Calculated properties

With r2SCAN+U+rVV10, we obtain for FeH$_{10}$C$_8$O$_{12}$ (P$\bar{1}$, triclinic) a m(Fe) of 3.50 Bohr magnetons.

Calculations on CaNiPu2N4 (Cmcm) with r2SCAN meta-GGA yield a m(Ni) of -0.97 Bohr magnetons and a m(Pu) of 3.42 Bohr magnetons.

With r2SCAN+U, we obtain for orthorhombic perovskite strontium plutonate a m(Pu) of 3.58 Bohr magnetons.

With r2SCAN+U, we obtain for Ba$_{10}$CuO$_{30}$W$_5$Zn$_4$ (P$\bar{1}$, triclinic) a m(Cu) of 0.75 Bohr magnetons.

With r2SCAN+rVV10, we obtain for AgMnP$_2$Se$_6$ (C2, monoclinic) a m(Ag) of -0.05 Bohr magnetons and a m(Mn) of 4.08 Bohr magnetons.

Calculations on CaGe$_2$O$_7$U (C2, monoclinic) with r2SCAN+U yield a m(U) of 1.68 Bohr magnetons.

With r2SCAN meta-GGA, we obtain for K3NaHg2F9 (P-3m1) a m(Hg) of 0.18 Bohr magnetons.

With r2SCAN meta-GGA, we obtain for NpS2 (Fm-3m) a m(Np) of 2.96 Bohr magnetons and a m(S) of -0.08 Bohr magnetons.

Calculations on CeBeGeH (P4/nmm) with r2SCAN meta-GGA yield a m(Ce) of 0.88 Bohr magnetons.

With r2SCAN+U, we obtain for CoNiO$_6$Te$_2$ (C2, monoclinic) a m(Ni) of -1.69 Bohr magnetons and a m(Co) of 2.51 Bohr magnetons.

With r2SCAN meta-GGA, we obtain for O$_2$PuTeY (I4mm, tetragonal) a m(Pu) of 4.29 Bohr magnetons and a m(Te) of -0.03 Bohr magnetons.

With r2SCAN+rVV10, we obtain for C15H15CuN2O6P (P-1) a m(Cu) of 0.68 Bohr magnetons.

With r2SCAN meta-GGA, we obtain for Am$_2$ClF$_6$ (C2/m, monoclinic) a m(Am) of 5.06 Bohr magnetons and a m(Cl) of -0.10 Bohr magnetons.

Calculations on FePt$_2$V (Pmmn, orthorhombic) with r2SCAN meta-GGA yield a m(V) of -1.58 Bohr magnetons, a m(Fe) of 3.17 Bohr magnetons and a m(Pt) of 0.18 Bohr magnetons.

With r2SCAN meta-GGA, we obtain for As$_8$Fe$_3$Rh (P2/m, monoclinic) a m(Rh) of 0.24 Bohr magnetons.

Calculations on BiIrO$_6$Ra$_2$ (Fm$\bar{3}$m, cubic) with r2SCAN meta-GGA yield a m(Ir) of 0.86 Bohr magnetons and a m(O) of 0.12 Bohr magnetons.

Calculations on CrRh$_3$Ti$_4$ (P4/mmm, tetragonal) with r2SCAN meta-GGA yield a m(Cr) of 1.23 Bohr magnetons.

Calculations on BaS$_3$U (Imma, orthorhombic) with r2SCAN+rVV10 yield a m(U) of 1.87 Bohr magnetons.

With r2SCAN meta-GGA, we obtain for Cr$_2$Rh$_9$W (R3m, rhombohedral) a m(W) of 0.03 Bohr magnetons.

Calculations on FeMg$_2$Rh$_4$Ti (P4/mmm, tetragonal) with r2SCAN meta-GGA yield a m(Ti) of -0.25 Bohr magnetons, a m(Fe) of 3.47 Bohr magnetons and a m(Rh) of 0.38 Bohr magnetons.

With r2SCAN meta-GGA, we obtain for BCePt$_2$ (P6$_2$22, hexagonal) a m(Ce) of 0.92 Bohr magnetons.

With r2SCAN meta-GGA, we obtain for Al$_2$Ir$_2$MnNi$_2$Ti (P$\bar{4}$m2, tetragonal) a m(Ti) of -0.06 Bohr magnetons, a m(Mn) of 3.64 Bohr magnetons, a m(Ni) of 0.55 Bohr magnetons and a m(Ir) of 0.13 Bohr magnetons.

Calculations on GeTe$_3$TlV (P2$_1$/m, monoclinic) with r2SCAN+rVV10 yield a m(V) of 2.07 Bohr magnetons.

With r2SCAN+rVV10, we obtain for Cl$_8$InPuTl$_2$ (P2/m, monoclinic) a m(Pu) of 4.70 Bohr magnetons.

Calculations on AcNa$_2$PuTe$_4$ (P2/m, monoclinic) with r2SCAN+rVV10 yield a m(Pu) of 4.98 Bohr magnetons.

Calculations on FeTi3Sb2(PO4)6 (R3) with r2SCAN+U yield a m(Fe) of 3.40 Bohr magnetons.

With r2SCAN meta-GGA, we obtain for Cu$_2$PaS$_4$Tl$_2$ (C2/m, monoclinic) a m(Pa) of 0.71 Bohr magnetons.

With r2SCAN meta-GGA, we obtain for Pd8PtAu3 (P-1) a m(Pt) of 0.39 Bohr magnetons.

With r2SCAN+U+rVV10, we obtain for (NH4)2Ni(SO4)2·6H2O (P21/c) a m(Ni) of 1.73 Bohr magnetons.

With r2SCAN meta-GGA, we obtain for Ba$_3$CrNp$_2$O$_9$ (P$\bar{3}$m1, trigonal) a m(Cr) of -2.40 Bohr magnetons.

Calculations on HMnO$_9$Pb$_2$V$_2$ (P2$_1$/m, monoclinic) with r2SCAN+U yield a m(Mn) of 3.33 Bohr magnetons.

With r2SCAN+U, we obtain for FeMg$_{30}$MnO$_{32}$ (Pmmm, orthorhombic) a m(Mn) of 4.19 Bohr magnetons and a m(Fe) of -3.44 Bohr magnetons.